r²SCAN run on ZnCrTiS4 in Imma, evaluated at temperature T = 300 K finished: median mean free path of heat carriers = 160 nm, median group velocity v_g of the heat carriers = 3.2 km/s, median τ of heat-carrying phonons = 45 ps
r²SCAN run on RbGd3F10 in P63mc, at 300 K finished: phonon thermal conductivity along the a axis = 1.6 W/m-K, lattice thermal conductivity κ_l in the b direction = 1.6 W/m-K, LTC along the c-axis = 1.6 W/m-K
r²SCAN run on Zr4Ti3 in P63/m finished: compression modulus = 101 GPa
r²SCAN run on Cu5Si in Cmmm finished: 400–700 nm absorption cross section per volume of a sphere in water in the small-particle limit = 25 μm²/μm³, 700–1350 nm absorption cross section per volume of a sphere in water in the small-particle limit = 1.7 μm²/μm³